First-principles data

* Eu2GeO5 in C2/c: r2SCAN 4p orbital population per Ge atom (occupied states) 1.0, occupied Ge 4p band centre relative to the VBM -4.18 eV, 2p orbital population per O atom (occupied states) 4.9, occupied O 2p band centre relative to the VBM -2.35 eV
* Ba4P2O in Pbca: HSE06 calculated direct band gap 1.72 eV
* YNiBi2 in P4/nmm: r2SCAN Y 4d contribution to N(E_F) in states per eV per Y atom 0.52, Ni 3d contribution to N(E_F) in states per eV per Ni atom 0.71, Bi 6s contribution to N(E_F) in states per eV per Bi atom 0.024, Bi 6p contribution to N(E_F) in states per eV per Bi atom 0.40
* magnesium aluminum tin oxide Mg₃₀AlSnO₃₂ in P4/mmm: r2SCAN shifted to the HSE06 gap long-wavelength index of refraction 1.81, high-frequency dielectric constant ε_∞ 3.26, refractive index at 589 nm 1.84, Δn (long-wavelength limit) 0.007
* La8Sn5Bi in I-4, (310) surface: r2SCAN (remark: on the first side of (310), with the saddle 0.49 eV below the gas) NH₃ dissociation barrier starting from the gas-phase molecule at the r2SCAN level 0.00 eV
* FeNi₈Cu₂ intermetallic in C2/m: MACE-MPA-0 (machine-learned potential) lowest optical phonon frequency at Γ (imaginary shown as negative) 135.3 cm⁻¹
* cesium silver bismuth fluoride CsAgBiF₆ in P1: r2SCAN calculated direct band gap 1.32 eV, calculated E_gap with SO coupling 1.22 eV
* AgAuSn intermetallic in F-43m: PBEsol lowest optical phonon frequency at Γ (imaginary shown as negative) 110.9 cm⁻¹